intermetallic CaYAg3 (space group Cmcm, No. 63) was studied in r2SCAN meta-GGA, where its interband imaginary permittivity ε″ at 0.5 eV equals 76, its interband imaginary permittivity ε″ at 0.75 eV equals 54, its interband imaginary permittivity ε″ at 1 eV equals 35, its interband imaginary permittivity ε″ at 1.25 eV equals 23, its interband imaginary permittivity ε″ at 1.5 eV equals 16 and its interband imaginary permittivity ε″ at 2 eV equals 7.9. Within r2SCAN meta-GGA, Ca2Au3In (space group Imm2) is found to have an EFG Vzz (In) of 14.6 ×10²¹ V/m², an EFG asymmetry (In) of 0.81, an In quadrupolar coupling constant CQ (absolute value) of 273 MHz and a highest In NQR frequency of 42.9 MHz.